We ran DFT (PBEsol) on intermetallic Ba2SrY (No. 65) and found that its unit cell volume (Z = 2) is 369.3 Å³.
When Ti3B2O (No. 15) is calculated with r2SCAN+D3(BJ)-ATM, the conventional cell volume is 255.6 Å³ and the number of formula units Z is 4.
When AgLa2P2O (No. 12) is calculated with r2SCAN meta-GGA, the unit cell volume (24 atoms) is 509.3 Å³.
When Y3Ir7Si4 (yttrium iridium silicide) (No. 12) is calculated with r2SCAN meta-GGA, the conventional cell volume is 454.2 Å³ and the number of formula units Z is 2.
We ran optB88-vdW on intermetallic La2Ag4MgCd (No. 123) and found that its unit cell volume is 187.0 Å³ and its number of formula units Z is 1.
When Cs2BiInCl6 (cesium bismuth indium chloride) (No. 12) is calculated with HSEsol, the unit-cell volume is 702.4 Å³ and the number of atoms in the cell is 20.
When Ru2CO (No. 141) is calculated with SG4, the volume of the conventional unit cell is 167.3 Å³ and the number of formula units Z is 4.
When Ba2HfReN5 (I4/mmm) is calculated with r2SCAN meta-GGA, the cell volume (Z = 8) is 1204 Å³.
When Zr10Ga4Sn3 (P31m) is calculated with r2SCAN meta-GGA, the cell volume V (Z = 1) is 360.9 Å³ and the volume per atom is 21.23 Å³.
We ran CHGNet 0.3.0 (machine-learned potential) on Ni2MnGa (Fm-3m) and found that its volume of the unit cell (Z = 4) is 194.0 Å³.
When TaGe2 (P6222) is calculated with DFT (PBEsol), the unit cell volume is 142.3 Å³ and the number of formula units Z is 3.
When intermetallic TaPdAg (No. 107) is calculated with rSCAN, the cell volume (6 atoms) is 98.37 Å³.
When In2B4N3P3 (No. 156) is calculated with rev-vdW-DF2 (remark: doubtful: the cells may differ in a second way, such as a distortion that only some of them made, so their differences needn't come from the stated change), the volume of the conventional unit cell is 164.8 Å³ and the number of formula units Z is 1.
When VWS4 (P-6m2) is calculated with PBE+D3(BJ), the volume of the conventional unit cell (Z = 1) is 101.8 Å³ and the volume per atom is 16.96 Å³.
We ran r2SCAN+rVV10 on Ge3C (No. 156) and found that its cell volume V (4 atoms) is 68.47 Å³ and its volume per atom is 17.12 Å³.
When GaAlN2 (P3m1) is calculated with SevenNet-0+D3(BJ) (machine-learned potential), the unit cell volume is 43.75 Å³, the number of atoms in the cell is 4 and the volume per atom is 10.94 Å³.
We ran r2SCAN meta-GGA on intermetallic ThIrIn (No. 62) and found that its conventional cell volume is 272.9 Å³ and its number of atoms in the cell is 12.
We ran DFT (PBE) on intermetallic LiMgIn4 (No. 123) and found that its cell volume V is 286.2 Å³ and its number of formula units Z is 2.
When Be4Te3O (P-43m) is calculated with r2SCAN-L, the conventional cell volume (8 atoms) is 141.8 Å³ and the volume per atom is 17.73 Å³.
When Li2P3 (lithium phosphide) (No. 12) is calculated with PBE+D3(BJ), the unit cell volume (Z = 4) is 358.3 Å³.
When Na2BaMgP2O8 (No. 147) is calculated with r2SCAN meta-GGA, the cell volume (14 atoms) is 169.4 Å³.
We ran HSE06 hybrid DFT on IrCu2Al3 (Cmmm) and found that its unit cell volume is 158.5 Å³, its number of formula units Z is 2 and its volume per atom is 13.20 Å³.
When zinc-blende gallium(III) nitride (No. 216) is calculated with DFT (PBEsol), the cell volume is 91.11 Å³ and the number of atoms in the cell is 8.
We ran rev-vdW-DF2 on In2PBr (No. 187) and found that its unit cell volume is 280.6 Å³ and its number of atoms in the cell is 8.